Simulation summary

Compound  Space group  Functional  Result
trigonal TiRuPd2Si5  P3m1  r2SCAN meta-GGA  volume of the conventional unit cell 142.3 Å³; number of formula units Z 1
Ba5As2  C2/c  r2SCAN meta-GGA  volume of the conventional unit cell 1200 Å³; number of formula units Z 4
orthorhombic Mg2SeTe  Pmn21  DFT (PBEsol)  volume of the conventional unit cell (8 atoms) 236.1 Å³
trigonal Hf6CO2  P-31m  DFT-LDA  volume of the conventional unit cell (9 atoms) 133.3 Å³; volume per atom 14.81 Å³
BaCu2GaGe  P4/nmm  r2SCAN meta-GGA  volume of the conventional unit cell 201.1 Å³; number of atoms in the cell 10; volume per atom 20.11 Å³
AcInNb2O7  Amm2  r2SCAN meta-GGA  volume of the conventional unit cell (22 atoms) 343.2 Å³
tetragonal YSbSe  I4/mmm  HSE06 hybrid DFT  volume of the conventional unit cell 302.3 Å³; number of atoms in the cell 12
triclinic HgZn15Si8O40  P1  r2SCAN meta-GGA  volume of the conventional unit cell 879.4 Å³; number of formula units Z 1
Zn2SnGeO6  R3  rigid-ion Morse (force field)  volume of the conventional unit cell (hexagonal axes) 306.4 Å³; number of formula units Z 3; volume per atom 10.21 Å³
TaNbCu3Al3  P4mm  HSEsol  volume of the conventional unit cell 115.6 Å³; number of atoms in the cell 8
trigonal Ti6PdSn  P3  DFT (PBEsol)  volume of the conventional unit cell (24 atoms) 394.0 Å³; volume per atom 16.42 Å³
orthorhombic CaEuTe2  Pnma  DFT (PBE)  volume of the conventional unit cell 548.5 Å³; number of atoms in the cell 16
trigonal Zr2N2Te  P-3m1  DFT (PBE)  volume of the conventional unit cell 84.55 Å³; number of formula units Z 1
cubic LiIrGa2  Fm-3m  r2SCAN+rVV10  volume of the conventional unit cell 217.0 Å³; number of atoms in the cell 16
GaBAs2  R3m  PET-OMat-S (machine-learned potential)  volume of the conventional unit cell (hexagonal axes, 24 atoms) 447.2 Å³; volume per atom 18.64 Å³
monoclinic Sc6Pt4AlGa  C2/m  HSE06 hybrid DFT  volume of the conventional unit cell 453.0 Å³; number of formula units Z 2